Simulation summary

| compound | space group | theory | mean phonon frequency [cm-1] | Debye temperature of the mean phonon frequency [K] | widest phonon gap [cm-1] | zero point energy [meV/atom] | isochoric specific heat at 298 K [J/(g K)] | experiment |
|---|---|---|---|---|---|---|---|---|
| tetragonal TlSe | I4/mcm | r2SCAN+rVV10 | 88 | 169 | 32 | 16.4 | 0.173 | Debye temperature = 180 K (tetragonal) |